First-principles data

Q: What does r²SCAN give for YRh5Sb2 [Immm]?
A: The ρλ along the worst axis is 23.2 ×10⁻¹⁶ Ω m².

Q: What does r²SCAN give for Ga7Ni5Y [Imm2]?
A: The ρλ along the worst axis is 40.0 ×10⁻¹⁶ Ω m².

Task: estimate the r²SCAN result for Cu5Au2Zn5 [C2/m].
Answer: ρλ along the worst axis 9.70 ×10⁻¹⁶ Ω m²

Task: estimate the r²SCAN result for GaRhV [P-62m].
Answer: ρλ along the worst axis 58.9 ×10⁻¹⁶ Ω m²

Task: estimate the r²SCAN result for Sn3Ni4La2Ge [P-4m2].
Answer: ρλ along the worst axis 21.6 ×10⁻¹⁶ Ω m²

Task: estimate the r²SCAN result for ZnNiLa [C2/m].
Answer: ρλ along the worst axis 26.7 ×10⁻¹⁶ Ω m²

Q: What does r²SCAN give for V4Ta2Ge3C3 [C2/c]?
A: The ρλ along the worst axis is 21.6 ×10⁻¹⁶ Ω m².

Task: estimate the r²SCAN result for GaRuMnV [P4mm].
Answer: ρλ along the worst axis 88.3 ×10⁻¹⁶ Ω m² and current spin polarisation P 50 %